formula	symmetry	method	conventional cell volume (12 atoms) [Å³]
Pd3Ag2AuO6	P2/m	SevenNet-0 (machine-learned potential)	171.3